Computed values

| compound | space group | functional | result |
|---|---|---|---|
| SnGa2ZnN4 | No. 7 | r2SCAN+rVV10 | unit cell volume 196.3 Å³; number of atoms in the cell 16; volume per atom 12.27 Å³ |
| HgAg2SiS3Te | No. 8 | MACE-MPA-0 (machine-learned potential) | unit cell volume (16 atoms) 405.8 Å³ |
| SiO2 | No. 36 | r2SCAN+rVV10 | unit cell volume 1202 Å³; number of formula units Z 24 |
| spinel Cr2HgSe4 | - | r2SCAN+rVV10 | unit cell volume 1251 Å³; number of formula units Z 8 |
| WAlN2 | P3m1 | GGA-PBEsol | unit cell volume 44.14 Å³; number of formula units Z 1; volume per atom 11.03 Å³ |
| Sn4Ir3 | No. 166 | optPBE-vdW | unit cell volume (hexagonal axes) 444.9 Å³; number of formula units Z 3 |
| SbCl3 | P63 | PET-MAD-S 1.6+D3(BJ) (machine-learned potential) | unit cell volume (8 atoms) 244.2 Å³ |
| AlGaBiInSb4 | No. 5 | PET-OMAD-S (machine-learned potential) | unit cell volume (16 atoms) 535.5 Å³ |
| PdZr5Sb3 | No. 193 | r²SCAN | unit cell volume 381.4 Å³; number of atoms in the cell 18; volume per atom 21.19 Å³ |
| ScY2P | R-3m | N12 | unit cell volume (hexagonal axes) 314.6 Å³; number of formula units Z 3 |
| GaNiSc2 | No. 123 | r2SCAN+rVV10 | unit cell volume 67.84 Å³; number of formula units Z 1 |
| HgCdSe2 | No. 8 | Stillinger-Weber (force field) | unit cell volume 446.6 Å³; number of formula units Z 4; volume per atom 27.91 Å³ |
| CdBe2Se3 | No. 9 | HSE | unit cell volume 488.5 Å³; number of atoms in the cell 24; volume per atom 20.35 Å³ |
| NiSeO3 | No. 62 | r²SCAN | unit cell volume 218.0 Å³; number of formula units Z 4 |
| Bi3B7O12 | P-1 | r²SCAN | unit cell volume 568.9 Å³; number of formula units Z 2; volume per atom 12.93 Å³ |
| Nb3P4 | Immm | HSE | unit cell volume 212.5 Å³; number of atoms in the cell 14 |
| Pd7Ge4 | No. 44 | r²SCAN | unit cell volume (Z = 2) 339.8 Å³ |
| MnFeCd | Pnma | GGA-PBEsol | unit cell volume 173.1 Å³; number of atoms in the cell 12 |
| ScP2 | No. 191 | GGA-PBEsol | unit cell volume 48.50 Å³; number of formula units Z 1 |
| SrBa2SeO6 | No. 225 | TM | unit cell volume 589.3 Å³; number of formula units Z 4 |
| La2Se2S | No. 166 | DFT-LDA | unit cell volume (hexagonal axes) 451.6 Å³; number of atoms in the cell 15 |
| WZnCa2N4 | No. 11 | r²SCAN | unit cell volume (16 atoms) 215.8 Å³ |
| WHfSi4 | No. 38 | PET-OMat-S (machine-learned potential) | unit cell volume 182.5 Å³; number of atoms in the cell 12 |
| PtGe2 | No. 58 | DFT-LDA | unit cell volume (6 atoms) 103.6 Å³ |